r2SCAN+rVV10 gives the (012) facet of triclinic ordered CdIn3SnAs0.5P4.5 (P1) a surface energy of 0.84 J/m².
r²SCAN gives triclinic AgAl3Ga3 (P-1) an electrons per atom (filled shells, Al 3p) of 2.0 and a band centre from the Fermi level (filled shells, Al 3p) of -4.60 eV.